DFT results

compound & symmetry & method & result \\
\hline
gold fluoride AuF$_3$ & #167 & DFT-r2SCAN & main component V$_{zz}$ of the EFG tensor at F 27.5 ×10²¹ V/m²; electric field gradient asymmetry η at the fluorine nucleus 0.05 \\
FeNiPt2 & P4/mmm & DFT-r2SCAN & main component V$_{zz}$ of the EFG tensor at Fe 2.02 ×10²¹ V/m²; electric field gradient asymmetry η at the iron nucleus 0.00; electric field gradient asymmetry η at the nickel nucleus 0.00 \\
KAg2RhCl6 & R-3 & r2SCAN+rVV10 & main component V$_{zz}$ of the EFG tensor at Rh 0.40 ×10²¹ V/m²; electric field gradient asymmetry η at the rhodium nucleus 0.00; main component V$_{zz}$ of the EFG tensor at Cl 16.3 ×10²¹ V/m²; electric field gradient asymmetry η at the chlorine nucleus 0.22; unsigned quadrupole coupling constant (QCC) of Cl 32.2 MHz; highest NQR transition frequency for Cl 16.2 MHz \\
Mg$_4$CoZn intermetallic & #140 & DFT-r2SCAN & main component V$_{zz}$ of the EFG tensor at Mg 1.67 ×10²¹ V/m²; electric field gradient asymmetry η at the magnesium nucleus 0.88; unsigned quadrupole coupling constant (QCC) of Mg 8.05 MHz; highest NQR transition frequency for Mg 2.17 MHz; main component V$_{zz}$ of the EFG tensor at Co -2.44 ×10²¹ V/m²; electric field gradient asymmetry η at the cobalt nucleus 0.00 \\
C12H10Cl3NO3S & P21/m & r2SCAN+rVV10 & main component V$_{zz}$ of the EFG tensor at N 3.46 ×10²¹ V/m²; electric field gradient asymmetry η at the nitrogen nucleus 0.03; unsigned quadrupole coupling constant (QCC) of N 1.71 MHz; highest NQR transition frequency for N 1.29 MHz; main component V$_{zz}$ of the EFG tensor at S -1.43 ×10²¹ V/m²; electric field gradient asymmetry η at the sulfur nucleus 0.08 \\
zeolite SSZ-24 (SiO2) & P6/mcc & DFT-r2SCAN & main component V$_{zz}$ of the EFG tensor at Si 0.67 ×10²¹ V/m²; electric field gradient asymmetry η at the silicon nucleus 0.96 \\
Rb3TlCe3Se8 & R-3m & r2SCAN+rVV10 & main component V$_{zz}$ of the EFG tensor at Rb -4.38 ×10²¹ V/m²; electric field gradient asymmetry η at the rubidium nucleus 0.63; unsigned quadrupole coupling constant (QCC) of Rb 14.1 MHz; highest NQR transition frequency for Rb 7.52 MHz; main component V$_{zz}$ of the EFG tensor at Tl 0.64 ×10²¹ V/m²; electric field gradient asymmetry η at the thallium nucleus 0.00 \\
rubidium scandium plutonium telluride Rb$_3$ScPu$_2$Te$_6$ & #12 & r2SCAN+rVV10 & main component V$_{zz}$ of the EFG tensor at Sc 0.21 ×10²¹ V/m²; electric field gradient asymmetry η at the scandium nucleus 0.03; unsigned quadrupole coupling constant (QCC) of Sc 1.14 MHz; highest NQR transition frequency for Sc 0.243 MHz \\
In$_5$Sn$_4$Bi intermetallic & #123 & DFT-r2SCAN & main component V$_{zz}$ of the EFG tensor at Bi -25.2 ×10²¹ V/m²; electric field gradient asymmetry η at the bismuth nucleus 0.00; unsigned quadrupole coupling constant (QCC) of Bi 257 MHz; highest NQR transition frequency for Bi 42.9 MHz \\
ZnFe$_2$(PO$_4$)$_2$ & #15 & r2SCAN+U & main component V$_{zz}$ of the EFG tensor at Zn 3.35 ×10²¹ V/m²; electric field gradient asymmetry η at the zinc nucleus 0.70; unsigned quadrupole coupling constant (QCC) of Zn 9.87 MHz; highest NQR transition frequency for Zn 2.75 MHz \\
molybdenum aluminum boride Mo$_2$AlB$_2$ & #127 & DFT-r2SCAN & main component V$_{zz}$ of the EFG tensor at Mo -3.29 ×10²¹ V/m²; electric field gradient asymmetry η at the molybdenum nucleus 0.04; unsigned quadrupole coupling constant (QCC) of Mo 1.75 MHz; highest NQR transition frequency for Mo 0.524 MHz; main component V$_{zz}$ of the EFG tensor at Al -0.92 ×10²¹ V/m²; electric field gradient asymmetry η at the aluminum nucleus 0.00 \\
ytterbium manganese germanide YbMnGe & #189 & DFT-r2SCAN & main component V$_{zz}$ of the EFG tensor at Mn 3.21 ×10²¹ V/m²; electric field gradient asymmetry η at the manganese nucleus 0.79; unsigned quadrupole coupling constant (QCC) of Mn 25.6 MHz; highest NQR transition frequency for Mn 7.02 MHz \\
Y2Fe5Si4 & Fmmm & DFT-r2SCAN & main component V$_{zz}$ of the EFG tensor at Y 4.28 ×10²¹ V/m²; electric field gradient asymmetry η at the yttrium nucleus 0.40; main component V$_{zz}$ of the EFG tensor at Si 4.73 ×10²¹ V/m²; electric field gradient asymmetry η at the silicon nucleus 0.73 \\
BaLaAg2Sb2 & P-3m1 & r2SCAN+rVV10 & main component V$_{zz}$ of the EFG tensor at Ba -2.41 ×10²¹ V/m²; electric field gradient asymmetry η at the barium nucleus 0.00; unsigned quadrupole coupling constant (QCC) of Ba 13.7 MHz; highest NQR transition frequency for Ba 6.87 MHz; main component V$_{zz}$ of the EFG tensor at La 1.42 ×10²¹ V/m²; electric field gradient asymmetry η at the lanthanum nucleus 0.00 \\
C$_{10}$H$_8$CdN$_6$Se$_2$ & #14 & r2SCAN+rVV10 & main component V$_{zz}$ of the EFG tensor at Cd 7.80 ×10²¹ V/m²; electric field gradient asymmetry η at the cadmium nucleus 0.53; main component V$_{zz}$ of the EFG tensor at Se 55.2 ×10²¹ V/m²; electric field gradient asymmetry η at the selenium nucleus 0.20 \\
C$_6$H$_4$Cl$_4$GaNSTe & #2 & r2SCAN+rVV10 & main component V$_{zz}$ of the EFG tensor at N -4.44 ×10²¹ V/m²; electric field gradient asymmetry η at the nitrogen nucleus 0.14; unsigned quadrupole coupling constant (QCC) of N 2.20 MHz; highest NQR transition frequency for N 1.72 MHz; main component V$_{zz}$ of the EFG tensor at Ga -1.20 ×10²¹ V/m²; electric field gradient asymmetry η at the gallium nucleus 0.95 \\
lead actinium gallium oxide PbAc$_3$Ga$_5$O$_{14}$ & #150 & DFT-r2SCAN & main component V$_{zz}$ of the EFG tensor at Pb -8.27 ×10²¹ V/m²; electric field gradient asymmetry η at the lead nucleus 0.00; main component V$_{zz}$ of the EFG tensor at Ac 15.5 ×10²¹ V/m²; electric field gradient asymmetry η at the actinium nucleus 0.33 \\
(NO)(IF$_5$)(NO$_3$) & #2 & r2SCAN+rVV10 & main component V$_{zz}$ of the EFG tensor at I -45.4 ×10²¹ V/m²; electric field gradient asymmetry η at the iodine nucleus 0.00; unsigned quadrupole coupling constant (QCC) of I 755 MHz; highest NQR transition frequency for I 227 MHz \\
Ni$_2$CuGa$_2$ intermetallic & #127 & DFT-r2SCAN & main component V$_{zz}$ of the EFG tensor at Ni -1.49 ×10²¹ V/m²; electric field gradient asymmetry η at the nickel nucleus 0.57; unsigned quadrupole coupling constant (QCC) of Ni 5.82 MHz; highest NQR transition frequency for Ni 3.07 MHz; main component V$_{zz}$ of the EFG tensor at Cu -0.96 ×10²¹ V/m²; electric field gradient asymmetry η at the copper nucleus 0.00 \\
ordered Hf$_{0.75}$Ti$_{0.25}$N & #166 & DFT-r2SCAN & main component V$_{zz}$ of the EFG tensor at Ti 0.10 ×10²¹ V/m²; electric field gradient asymmetry η at the titanium nucleus 0.00; unsigned quadrupole coupling constant (QCC) of Ti 0.585 MHz; highest NQR transition frequency for Ti 0.125 MHz \\
LiInTeSe & #9 & r2SCAN+rVV10 & main component V$_{zz}$ of the EFG tensor at Li 0.057 ×10²¹ V/m²; electric field gradient asymmetry η at the lithium nucleus 0.93; unsigned quadrupole coupling constant (QCC) of Li 0.056 MHz; highest NQR transition frequency for Li 0.032 MHz; main component V$_{zz}$ of the EFG tensor at In 0.62 ×10²¹ V/m²; electric field gradient asymmetry η at the indium nucleus 0.55 \\
Ba3ThS7 & Imm2 & r2SCAN+rVV10 & main component V$_{zz}$ of the EFG tensor at Th -13.2 ×10²¹ V/m²; electric field gradient asymmetry η at the thorium nucleus 0.79; unsigned quadrupole coupling constant (QCC) of Th 994 MHz; highest NQR transition frequency for Th 272 MHz \\
YCoZn$_4$ intermetallic & #216 & DFT-r2SCAN & main component V$_{zz}$ of the EFG tensor at Y -0.61 ×10²¹ V/m²; electric field gradient asymmetry η at the yttrium nucleus 0.00; main component V$_{zz}$ of the EFG tensor at Co 0.19 ×10²¹ V/m²; electric field gradient asymmetry η at the cobalt nucleus 0.00; unsigned quadrupole coupling constant (QCC) of Co 1.94 MHz; highest NQR transition frequency for Co 0.416 MHz \\
CoIr2Ge4 & C2/m & DFT-r2SCAN & main component V$_{zz}$ of the EFG tensor at Co -1.89 ×10²¹ V/m²; electric field gradient asymmetry η at the cobalt nucleus 0.65; unsigned quadrupole coupling constant (QCC) of Co 19.2 MHz; highest NQR transition frequency for Co 3.93 MHz \\